Within r2SCAN + spin-orbit coupling, electrons in BaSr2AlO4F in I4/mcm is found to have a maximum S²σ/τ at 300 K for abs(S) ≥ 100 μV/K of 11 ×10¹⁰ W/(m K² s).

Within r2SCAN + spin-orbit coupling, CB electrons in ordered Cd0.75Zn0.25O in #31 (remark: The undoped crystal's own electrons and holes change the coefficient by 10 μV/K or more up to 10¹⁸ per cm³ at 600 K and up to 10¹⁹ at 900 K, and the second set's often at heavier doping and lower temperature too. Those values hang on the gap, and on giving electrons and holes the same relaxation time. r2SCAN usually makes a gap too narrow. HSE06 gives these bands a gap of 1.29 eV) is found to have a maximum S²σ/τ at 900 K for abs(S) ≥ 100 μV/K of 6.0 ×10¹⁰ W/(m K² s).

CB electrons in half-Heusler YNiSb was studied in r2SCAN + spin-orbit coupling (remark: The undoped crystal's own electrons and holes change the coefficient by 10 μV/K or more up to 10¹⁹ per cm³ at 600 K and up to 10²⁰ at 900 K, and the second set's often at heavier doping and lower temperature too. Those values, of which some even have their sign reversed, hang on the gap, and on giving electrons and holes the same relaxation time. HSE06 gives these bands a gap of 0.39 eV), where its highest power factor normalised by the relaxation time at 300 K equals 23 ×10¹⁰ W/(m K² s), its highest power factor normalised by the relaxation time at 600 K equals 58 ×10¹⁰ W/(m K² s) and its highest power factor normalised by the relaxation time at 900 K equals 97 ×10¹⁰ W/(m K² s).

Within r2SCAN + spin-orbit coupling, positive charge carriers (holes) in YScO2S in #99 is found to have a highest power factor normalised by the relaxation time at 300 K of 34 ×10¹⁰ W/(m K² s), a highest power factor normalised by the relaxation time at 600 K of 77 ×10¹⁰ W/(m K² s) and a highest power factor normalised by the relaxation time at 900 K of 100 ×10¹⁰ W/(m K² s).

CB electrons in Mg2SnF6 in #162 was studied in r2SCAN + spin-orbit coupling, where its highest power factor normalised by the relaxation time at 300 K equals 15 ×10¹⁰ W/(m K² s), its highest power factor normalised by the relaxation time at 600 K equals 35 ×10¹⁰ W/(m K² s) and its highest power factor normalised by the relaxation time at 900 K equals 48 ×10¹⁰ W/(m K² s).

Within r2SCAN + spin-orbit coupling, CB electrons in strontium tetraborate in #31 is found to have a highest power factor normalised by the relaxation time at 600 K of 13 ×10¹⁰ W/(m K² s) and a highest power factor normalised by the relaxation time at 900 K of 23 ×10¹⁰ W/(m K² s).

Within HSE06 + spin-orbit coupling, CB electrons in α-plumbous fluoride is found to have a highest power factor normalised by the relaxation time at 300 K of 16 ×10¹⁰ W/(m K² s), a highest power factor normalised by the relaxation time at 600 K of 42 ×10¹⁰ W/(m K² s) and a highest power factor normalised by the relaxation time at 900 K of 61 ×10¹⁰ W/(m K² s).

Within HSE06 + spin-orbit coupling, CB electrons in PdP2O6 in #15 is found to have a highest power factor normalised by the relaxation time at 300 K of 7.9 ×10¹⁰ W/(m K² s), a highest power factor normalised by the relaxation time at 600 K of 10 ×10¹⁰ W/(m K² s) and a highest power factor normalised by the relaxation time at 900 K of 8.8 ×10¹⁰ W/(m K² s).

Positive charge carriers (holes) in Ta2Ru3Sn2 in #160 was studied in HSE06 + spin-orbit coupling, where its highest power factor normalised by the relaxation time at 300 K equals 15 ×10¹⁰ W/(m K² s), its highest power factor normalised by the relaxation time at 600 K equals 36 ×10¹⁰ W/(m K² s) and its highest power factor normalised by the relaxation time at 900 K equals 55 ×10¹⁰ W/(m K² s).

Within HSE06 + spin-orbit coupling, positive charge carriers (holes) in BiIn3S6 in #11 is found to have a highest power factor normalised by the relaxation time at 300 K of 5.5 ×10¹⁰ W/(m K² s), a highest power factor normalised by the relaxation time at 600 K of 9.5 ×10¹⁰ W/(m K² s) and a highest power factor normalised by the relaxation time at 900 K of 17 ×10¹⁰ W/(m K² s).

Electrons in Ca4Ni3C5 in C2/m was studied in r2SCAN + spin-orbit coupling (remark: The undoped crystal's own electrons and holes change the coefficient by 10 μV/K or more up to 10²¹ per cm³ at 300 K, up to 10²¹ at 600 K and up to 10²¹ at 900 K, and the second set's often at heavier doping and lower temperature too. Those values hang on the overlap, and on giving electrons and holes the same relaxation time. r2SCAN can close a real gap. HSE06 gives these bands no gap), where its highest power factor normalised by the relaxation time at 300 K equals 0.19 ×10¹⁰ W/(m K² s), its highest power factor normalised by the relaxation time at 600 K equals 1.6 ×10¹⁰ W/(m K² s) and its highest power factor normalised by the relaxation time at 900 K equals 4.0 ×10¹⁰ W/(m K² s).

Within HSE06 + spin-orbit coupling, holes in Cs7Au5O2 in Immm is found to have a highest power factor normalised by the relaxation time at 300 K of 5.6 ×10¹⁰ W/(m K² s), a highest power factor normalised by the relaxation time at 600 K of 6.3 ×10¹⁰ W/(m K² s) and a highest power factor normalised by the relaxation time at 900 K of 5.8 ×10¹⁰ W/(m K² s).